| compound | space group | system | theory | remark | result |
|---|---|---|---|---|---|
| cubic perovskite RbHgF3 | - | fluorine vacancy migration, ion charge: -1, path: the easiest | HSE06 on a learned potential's paths | - | diffusion barrier 0.17 eV |
| orthorhombic NbPt3 | Pmmn, No. 59 | under biaxial strain of -1% in the (001) plane | PBEsol | - | mean density of states in a window of roughly ±0.2 eV centred on EF 0.604 states/eV per atom; E_strain 4.915 meV per atom; ⟨σ∥⟩ (tension positive) -5.004 GPa |
| Tl(0001) on an YF3(010) substrate | - | - | r2SCAN+rVV10 | this method failed a lab check: a work of adhesion's change between two substrates | W_sep 0.27 J m-2; adhesion work (no more than twice the surface energy of the metal) 0.27 J m-2; θc 115 degrees |
| orthorhombic YbRu2Al10 | Cmcm, No. 63 | - | r2SCAN | metallic, and in good metals electrons carry most of the heat | Pugh's ratio B/G 1.60; longitudinal sound velocity vL 6.52 km s⁻¹; transverse speed of sound 3.81 km s⁻¹; average sound velocity 4.23 km s⁻¹; ΘD 499 K; κL,min 1.2 W/m·K |